Calculated properties

[optB88-vdW] Mg7Sn [#139], (100) face, 11.2 Å film: work function = 3.3 eV
[r²SCAN] Y2MgZn4 [#12], (001) face, Mg-terminated, with Y beneath: work function = 3.5 eV
[r²SCAN] ZrReS4 [#12], isolated sheet, 3 layers: work function = 5.9 eV
[r²SCAN] Ho2Cr2C3 [C2/m], (001) surface: work function = 2.6 eV
[r²SCAN] CrTa11N12 [P-62m], (10-14) surface: work function = 3.9 eV
[r²SCAN] TiIr2 [Immm], (110) surface: work function = 4.7 eV
[r²SCAN] NiPd4Al [Cmmm], (110) surface, ending in Pd over Al: work function = 4.6 eV
[r²SCAN] hP16-WB3 [P63/mmc], (0001) surface, ending in 3 B over W: work function = 6.1 eV
[r²SCAN] HfFeGa5 [P4/mmm], (001) surface, ending in HfGa over 2 Ga: work function = 4.2 eV
[PBEsol] LaScNi2Ga2 [#164], (10-10) face, 7.4 Å film (remark: doubtful: the cells may differ in a second way, such as a distortion that only some of them made, so their differences needn't come from the stated change): work function = 2.8 eV
[r²SCAN+rVV10] Sc5W2C7 [#12], (112) face: work function = 4.3 eV
[r²SCAN] KAlSi [P4/nmm], (001) surface: work function = 1.5 eV
[r²SCAN] ThCr2Si2-type SrPd2Sb2 [#139], (101) face, Pd-terminated, with Sb beneath: work function = 4.8 eV
[r²SCAN] V2Cr2C3 [#63], (130) face: work function = 4.4 eV
[r²SCAN+SOC] TaMoSi [Ima2], (010) surface, 12.0 Å film: work function = 3.9 eV
[r²SCAN] Sc5Ge3S [P63/mcm], (0001) surface, ending in half a plane of Sc2S over Sc3Ge3: work function = 3.1 eV
[r²SCAN] La2MnPt3Si4 [#115], (001) face, terminated by half a plane of La, with Pt, 2 Si, Pt, La and Si beneath: work function = 1.9 eV
[r²SCAN] Y2IrSi2 [#12], (20-1) face, Y-terminated, with YSi beneath: work function = 2.8 eV
[r²SCAN] V4MnFe3 [#115], (210) face: work function = 4.2 eV
[r²SCAN] CsCl-type cobalt monosilicide, (110) face, CoSi-terminated, with CoSi beneath: work function = 4.9 eV; vs measured: CoSi (P213): work function 4.87 eV (polycrystal)
[r²SCAN] Sc3Ni2Zn3 [#189], (11-20) face, terminated by 2 Sc, with Zn beneath: work function = 3.3 eV
[r²SCAN] SrCu3Ru4O12 [#204], (100) face, SrCu3O4-terminated, with 2 O beneath: work function = 3.5 eV
[SG4] Hf2TiGe2 [#127], (100) face, 10.3 Å film: work function = 3.7 eV
[r²SCAN] Zr3Ta3N [#227], (110) face, Ta-terminated, with Zr2Ta3N beneath: work function = 3.6 eV
[r²SCAN+rVV10] BaLa2O2N [#164], (0001) face: work function = 2.9 eV
[r²SCAN] Zr3Mo2Si3C [P63/mcm], (0001) surface: work function = 3.7 eV
[r²SCAN] Sr2AuIn5 [Cmcm], (130) surface: work function = 3.5 eV
[r²SCAN] La2Ni2In [P4/mbm], (110) surface, ending in Ni over La2Ni2: work function = 3.6 eV
[r²SCAN] BaCu3As2 [#12], (001) face: work function = 1.9 eV
[r²SCAN] HfNi3Zn2 [#164], (10-10) face, 3.6 Å film: work function = 3.6 eV
[r²SCAN] LuRu [#221], (221) face: work function = 3.8 eV
[r²SCAN] LuHfAu4 [P4/mmm], (210) surface: work function = 4.0 eV